Simulation summary

| formula | space group | functional | magnetic ordering (Curie) temperature [K] | magnetic transition temperature (MFA) [K] | Weiss constant θ [K] | energy width of the spin-wave spectrum [meV] | spin-wave exchange stiffness D [meV Å²] | exchange stiffness coefficient [pJ/m] |
|---|---|---|---|---|---|---|---|---|
| ZnVF6 | C2/m | r²SCAN+U | 2.1 | 2.8 | 2.8 | 2.5 | 5.9 | 0.02 |